When Ta2WGa2 [No. 127] is calculated with r²SCAN, the Drude plasma energy ħΩ_p is 2.49 eV, the root-mean-square Fermi velocity is 3.67 ×10⁵ m/s, the product of electrical resistivity ρ and carrier mean free path λ is 31.8 ×10⁻¹⁶ Ω m², the minimum unscreened plasma frequency is 2.08 eV, the largest intraband plasma frequency is 2.67 eV and the resistivity × MFP along the best axis is 29.8 ×10⁻¹⁶ Ω m².
When Sr2(OH)2BrCl [No. 156] is calculated with r2SCAN with spin–orbit coupling, the VB spin splitting is 0.00 meV and the spin splitting Δ_CB is 0.00 meV.
We ran HSE on a (11-20)-cut slab of Fe6Co (about 10 Å thick ({321} on the underlying cubic axes), with Ru for the outermost Fe) and found that its E_vac − E_F is 4.59 eV.
We ran r²SCAN on Ba4Pd2Zn3 [No. 12] and found that its atomic volume is 30.4 Å³/atom.
When GeS2 [P-3] is calculated with r2SCAN+D4, the mass per unit volume is 3.68 g/cm^3 and the ΔE vs. competing phases is 130 meV/atom. In experiments on GeS2 (phase not stated), the density is 3.01 g/cm³.
When Sm on La's site in LaAlO3 [Cmcm] (site 8e at 0.33 0 0) is calculated with r2SCAN with HSE06 band edges, the emission linewidth at 300 K for electron capture by the +1 charge state is 0.72 eV.
We ran r²SCAN on Zr2AgCd [No. 99] and found that its room-temperature resistivity is 23.4 μΩ-cm.
We ran r²SCAN on AuScSnS3 [Cmcm] and found that its electron mass parallel to the b-axis is 0.32 m₀, its electron effective mass m_e* along the a direction is 0.42 m₀ and its m_e*[001] is 0.58 m₀.
When FeIr3 [No. 123] is calculated with PBEsol+DMFT, the largest lasting magnetic moment of any d shell in the paramagnetic regime is 0.898 Bohr magnetons and the highest instantaneous on-site magnetic moment of the d electrons is 2.061 Bohr magnetons.
We ran r2SCAN+U on the (01-11) facet of FeAl2F9 [No. 164] (terminated by a half layer of F over FeAl2F6, from the bulk band edges) and found that its surface electron affinity (EA) is 7.07 eV.
When TiSnO4 [I-4m2] is calculated with r²SCAN, the titanium 3d occupation number per atom is 1.9, the centroid of the occupied Ti 3d PDOS (E_VBM = 0) is -2.89 eV, the tin 5s occupation number per atom is 0.6, the centroid of the occupied Sn 5s PDOS (E_VBM = 0) is -6.33 eV, the tin 5p occupation number per atom is 0.8 and the centroid of the occupied Sn 5p PDOS (E_VBM = 0) is -3.92 eV.
When Ca5AsN5 [Pbcm] is calculated with r²SCAN, the mean Bader basin volume V_Bader of Ca is 13.1 Å3, the mean Bader basin volume V_Bader of As is 10.0 Å3 and the mean Bader basin volume V_Bader of N is 18.5 Å3.
When 21R-Ba7Ca2Mn5O20 is calculated with r2SCAN+U (remark: the magnetic order is undecided), the max. atomic moment is 2.72 Bohr magnetons, the saturation magnetic polarisation J_s is 0.02 T and the E(lowest non-FM order) − E(FM) is -14 meV per magnetic atom.
We ran r2SCAN+rVV10 on a cubic MgAg(110)/tetragonal BaTiO3(110) junction and found that its shortest nearest-neighbour distance across the interface is 1.96 Å and its interface dipole is 0.513 eV.
We ran r²SCAN on IrPSe [No. 14] and found that its heat of formation is -0.73 eV per atom.
We ran r²SCAN on tin-119 Mössbauer spectra of Mg3Pd2Sn [No. 123] and found that its isomer shift at Sn nuclei (CaSnO3 or SnO2 standard) is 2.39 mm/s, its Sn quadrupole splitting is 0.50 mm/s, its EFG V_zz (Sn) is -6.02 ×10²¹ V/m² and its Sn-site field-gradient asymmetry parameter is 0.00.